[SevenNet-0 (machine-learned potential)] cubic MgZrPtAg in F-43m: unit cell volume (16 atoms) = 293.0 Å³
[r2SCAN] tetragonal Mn2Pt2Al in I4/mmm: unit cell volume = 145.8 Å³, number of atoms in the cell = 10
[optB88-vdW] hexagonal diamond Sn: unit cell volume = 149.0 Å³, number of atoms in the cell = 4
[MACE-MPA-0+D3(BJ) (machine-learned potential)] hexagonal GaTe in P63mc: unit cell volume = 465.9 Å³, number of atoms in the cell = 16, volume per atom = 29.12 Å³
[HSE06] orthorhombic GaIn2BP4 in Amm2: unit cell volume = 325.9 Å³, number of atoms in the cell = 16
[PBE] orthorhombic HCrO2 in Pnma: unit cell volume = 133.4 Å³, number of atoms in the cell = 16
[PET-OMAD-S+D3(BJ) (machine-learned potential)] Cd5PbS4Se2 in P3m1: unit cell volume (Z = 1) = 317.8 Å³
[SevenNet-0 (machine-learned potential)] monoclinic YSc6InN8 in C2/m: unit cell volume = 387.8 Å³, number of atoms in the cell = 32
[MACE-MPA-0 (machine-learned potential)] orthorhombic Rb2CsNbO4 in Aem2: unit cell volume (Z = 4) = 831.4 Å³, volume per atom = 25.98 Å³
[HSE06+D3] trigonal AuBr in P3221: unit cell volume = 170.7 Å³, number of formula units Z = 3, volume per atom = 28.45 Å³
[r2SCAN+rVV10] tetragonal MgMnFeS3 in P4/nmm: unit cell volume (Z = 2) = 210.4 Å³
[r2SCAN] orthorhombic TaFeP in Pnma: unit cell volume = 148.9 Å³, number of formula units Z = 4
[r2SCAN+rVV10] rhombohedral ZnAlAsS in R3m: unit cell volume (hexagonal axes, Z = 3) = 253.0 Å³
[r2SCAN-L] SrPbCl4 in P4/mmm: unit cell volume (Z = 1) = 169.6 Å³
[r2SCAN+SOC] rhombohedral ThB2C in R-3m: unit cell volume (hexagonal axes, 36 atoms) = 445.8 Å³, volume per atom = 12.38 Å³
[PET-OMat-S (machine-learned potential)] monoclinic K2MgZrSe3S in Pm: unit cell volume = 207.8 Å³, number of formula units Z = 1